DFT results

GaZrCu₂ (Fm3̄m) by r²SCAN => interband ε2 at 0.5 eV 0.18, interband ε2 at 0.75 eV 2.2, interband ε2 at 1 eV 6.8, interband ε2 at 1.25 eV 11, interband ε2 at 1.5 eV 13, interband ε2 at 2 eV 18